r²SCAN predicts that Sr2NH (R-3m) (at 300 K) has a median heat-carrier speed in the least thermally conductive direction of 2.0 km/s and a median lifetime of the phonons responsible for heat conduction along the hardest heat-flow direction of 60 ps.

r²SCAN predicts that AuSnNb2S4 (P-3m1) has an occupation n_5d per Au atom of 9.6, a centroid of the occupied Au 5d PDOS (EF = 0) of -3.95 eV, an occupation n_5s per Sn atom of 1.7, a centroid of the occupied Sn 5s PDOS (EF = 0) of -6.59 eV, an occupation n_5p per Sn atom of 2.1 and a centroid of the occupied Sn 5p PDOS (EF = 0) of -3.55 eV.